Simulation summary

[DFT-r2SCAN] triclinic CoPt2Ni [No. 2]: unit-cell volume = 53.87 Å³, number of atoms in the cell = 4
[DFT-PBEsol] cubic Mn2MoSi [No. 225]: volume of the conventional unit cell (16 atoms) = 187.2 Å³, volume per atom = 11.70 Å³
[rVV10] trigonal Mg2Al2S3Te2 [No. 164]: cell volume (Z = 1) = 221.5 Å³
[DFT-PBEsol] cubic Mn3Co [No. 221] (remark: doubtful): cell volume V = 40.71 Å³, number of atoms in the cell = 4
[rVV10] trigonal Ti3Se5Te [No. 156]: volume of the unit cell = 210.8 Å³, number of atoms in the cell = 9
[DFT-PBEsol] tetragonal Cu9Zn2Ge [No. 123]: volume of the unit cell (Z = 1) = 143.0 Å³
[TM] tetragonal USiS [No. 129]: volume of the conventional unit cell (Z = 2) = 109.2 Å³
[r2SCAN+rVV10] monoclinic B2TeS2 [No. 11]: unit cell volume (Z = 8) = 727.2 Å³
[WC] InAs [Pa-3]: unit cell volume = 418.0 Å³, number of atoms in the cell = 16
[DFT-HSE06] tetragonal Ti5Ni3 [No. 123]: volume of the conventional unit cell (8 atoms) = 113.8 Å³
[r2SCAN+rVV10] 6R-PbI2 [R-3m]: unit cell volume (hexagonal axes, Z = 3) = 385.3 Å³
[DFT (LDA)] β1-NiZn [No. 123]: cell volume = 22.17 Å³, number of formula units Z = 1, volume per atom = 11.08 Å³
[DFT-PBEsol] BaIn2O4 [Fd-3m]: unit cell volume = 893.6 Å³, number of formula units Z = 8, volume per atom = 15.96 Å³
[SevenNet-l3i5 (machine-learned potential)] hexagonal CrIr3 [No. 194]: unit cell volume (8 atoms) = 110.5 Å³
[SevenNet-0 (machine-learned potential)] trigonal WTiN2 [No. 164]: cell volume V (4 atoms) = 39.90 Å³, volume per atom = 9.974 Å³
[HSEsol] monoclinic Mg2CdSe3 [No. 9]: unit cell volume (Z = 4) = 636.5 Å³